Simulation summary

[Boltzmann equation in the hybrid HSE06+D3] NbI2Cl2 [#71], temperature: 300: direction-averaged lattice thermal conductivity κ_lat at 300 K from the HSE06 phonon BTE = 2.19 W/m-K, lowest principal lattice thermal conductivity (LTC) at 300 K from an HSE06 phonon BTE calculation = 1.00 W/m-K, ratio of maximum to minimum directional lattice thermal conductivity at 300 K from the Boltzmann transport equation with HSE06 = 4.35, mean relative phonon linewidth at 300 K (BTE, HSE06) = 1.72 %, proportion of lattice thermal conductivity due to interband phonon tunnelling at 300 K (Boltzmann transport, HSE06) = 3.76 %
[Boltzmann equation in the hybrid HSE06] BeSiO3 [#72], temperature: 300: direction-averaged lattice thermal conductivity κ_lat at 300 K from the HSE06 phonon BTE = 30.73 W/m-K, lowest principal lattice thermal conductivity κ_lat at T = 300 K with the HSE06 hybrid functional = 26.0 W/m-K, ratio of maximum to minimum directional lattice thermal conductivity at 300 K from the Boltzmann transport equation with HSE06 = 1.45, mean relative phonon linewidth at 300 K (BTE, HSE06) = 0.84 %, proportion of lattice thermal conductivity due to interband phonon tunnelling at 300 K (Boltzmann transport, HSE06) = 1.65 %
[Boltzmann equation in the hybrid HSE06] Be3GeS5 [C2221], temperature: 300, grain: 20: direction-averaged lattice thermal conductivity κ_lat at 300 K from the HSE06 phonon BTE = 23.81 W/m-K, lowest principal lattice thermal conductivity (LTC) at 300 K from an HSE06 phonon BTE calculation = 21.94 W/m-K, ratio of maximum to minimum directional lattice thermal conductivity at 300 K from the Boltzmann transport equation with HSE06 = 1.14, mean relative phonon linewidth at 300 K (BTE, HSE06) = 0.50 %, proportion of lattice thermal conductivity due to interband phonon tunnelling at 300 K (Boltzmann transport, HSE06) = 2.00 %, average lattice thermal conductivity at 300 K for a grain size of 20 nm (HSE06) = 4.6 W/m-K
[Boltzmann equation in the hybrid HSE06] ferroelectric LiNbO3 [R3c], temperature: 300: direction-averaged lattice thermal conductivity κ_lat at 300 K from the HSE06 phonon BTE = 4.01 W/m-K, lowest principal lattice thermal conductivity (LTC) at 300 K from an HSE06 phonon BTE calculation = 3.55 W/m-K, ratio of maximum to minimum directional lattice thermal conductivity at 300 K from the Boltzmann transport equation with HSE06 = 1.39, mean relative phonon linewidth at 300 K (BTE, HSE06) = 3.53 %, proportion of lattice thermal conductivity due to interband phonon tunnelling at 300 K (Boltzmann transport, HSE06) = 12.22 % [observed: thermal conductivity = 0.042 W/(cm K) (300 K)]
[Boltzmann equation in the hybrid HSE06+D3] lead(IV) sulfide (PbS2) [#186], temperature: 300: direction-averaged lattice thermal conductivity κ_lat at 300 K from the HSE06 phonon BTE = 4.17 W/m-K, lowest principal lattice thermal conductivity (LTC) at 300 K from an HSE06 phonon BTE calculation = 1.74 W/m-K, ratio of maximum to minimum directional lattice thermal conductivity at 300 K from the Boltzmann transport equation with HSE06 = 3.08, mean relative phonon linewidth at 300 K (BTE, HSE06) = 3.64 %, proportion of lattice thermal conductivity due to interband phonon tunnelling at 300 K (Boltzmann transport, HSE06) = 3.04 %
[Boltzmann equation in the hybrid HSE06] Ag2ZnGeTe4 [#82], temperature: 300: direction-averaged lattice thermal conductivity κ_lat at 300 K from the HSE06 phonon BTE = 1.58 W/m-K, lowest principal lattice thermal conductivity (LTC) at 300 K from an HSE06 phonon BTE calculation = 1.56 W/m-K, ratio of maximum to minimum directional lattice thermal conductivity at 300 K from the Boltzmann transport equation with HSE06 = 1.03, mean relative phonon linewidth at 300 K (BTE, HSE06) = 3.40 %
[Boltzmann equation in the hybrid HSE06+D3] SnReO3 [#148], temperature: 300: direction-averaged lattice thermal conductivity κ_lat at 300 K from the HSE06 phonon BTE = 13.64 W/m-K, lowest principal lattice thermal conductivity (LTC) at 300 K from an HSE06 phonon BTE calculation = 4.50 W/m-K, ratio of maximum to minimum directional lattice thermal conductivity at 300 K from the Boltzmann transport equation with HSE06 = 4.05, mean relative phonon linewidth at 300 K (BTE, HSE06) = 0.70 %, proportion of lattice thermal conductivity due to interband phonon tunnelling at 300 K (Boltzmann transport, HSE06) = 1.00 %